Task: estimate the r²SCAN result for the O interstitial in Mn3C2 in No. 167.
Answer: relaxation volume of one O interstitial 6.6 Å³ and difference in total cell magnetic moment (with minus without one interstitial O atom) 0.72 Bohr magnetons